Simulation summary

1. In8Bi7P in Imm2: BLYP (remark: doubtful: it includes the strain energy of another functional's geometry) ΔH_mix relative to InBi (P42/mnm) and InP (P42/mnm) 27.55 meV per atom